At the GW (G0W0 from r2SCAN) level, Sn4SiS4Se6 (P3m1) shows a calculated band gap of 0.98 eV.

According to DFT-HSE06, the (001) surface of MgZrTiO5 (C2/m) (10.2 Å film) has a calculated band gap of 3.60 eV.

According to DFT-HSE06, Al2TeO6 (P-31m) has a calculated band gap of 3.60 eV.

According to HSEsol, NaAlGe (P4/nmm) has a calculated band gap of 0.00 eV.